DFT results

Formula; Space group; Theory; Cell volume [Å³]; Number of atoms in the cell; Volume per atom [Å³]
Mg6NiFeO8; Pmmm; r2SCAN+U; 150.2; 16; 9.390